DFT results

Q: What does SevenNet-l3i5 (machine-learned potential) give for WMnSrO$_6$ (space group P312, #149)?
A: The shear modulus (Hill average) is 39.77 GPa, the Young's modulus (Hill average) is 104.2 GPa, the elastic constant C11 is 194.5 GPa, the elastic constant C12 is 92.87 GPa, the elastic constant C13 is 51.46 GPa and the elastic constant C33 is 102.6 GPa.